Crystal & Space group & System & Theory & Result \\
\hline
ordered Mg$_{0.25}$Cd$_{0.75}$S$_{0.75}$Se$_{0.25}$ & Pmmm & biaxially strained by +0.75% in the (100) plane & HSE06 & calculated band gap E$_{g}$ 0.8 eV \\
2H-LiTaS$_{2}$ & - & - & r2SCAN & net magnetic moment μ 0.0 μB per atom \\
Tl6BrCl5 & C2/m & - & HSE06 & calculated min. direct gap 2.94 eV; calculated band gap with SOC 2.73 eV; calculated smallest direct gap including spin–orbit coupling (SOC) 2.73 eV \\
scandium monoselenide & P$\bar{6}$m2 & - & PBEsol & phonon resistivity ρ$_{ph}$ perpendicular to c at T = 300 K 45.85 μΩ-cm; c-axis ρ$_{e}$-ph at 300 K 64.35 μΩ-cm; total EPC strength λ 0.556; electronic MFP λ$_{e}$ (T = 300 K) 2.343 nm \\